{"compound": "P63/mmc Ti3AlC2(0001) on P-3m1 HfTe2(0001)", "method": "r2SCAN+rVV10", "work of separation [J m-2]": 1.84, "shortest nearest-neighbor distance across the interface [Å]": 2.70, "work function difference (film minus the substrate) [eV]": 0.0107}
{"compound": "Rb2NaInI4", "space_group": "P2/m, No. 10", "system": "+0.75% isotropic strain within the (100) plane", "method": "r2SCAN", "lowest ω_opt(Γ) (< 0 if imaginary) [cm^-1]": 23.02, "mean electronic dielectric constant ε∞": 3.388, "direction-averaged n(0)": 1.841}
{"compound": "AgCuAl2Te4", "space_group": "I-4, No. 82", "method": "r2SCAN+rVV10", "mean CLTE (1000 K) [ppm/°C]": 8.6, "mean CLTE (1300 K) [ppm/°C]": 8.6}
{"compound": "BaTl4", "space_group": "C2/m, No. 12", "method": "r2SCAN", "electronic density of states at the Fermi level N(EF) [per eV per atom]": 0.40}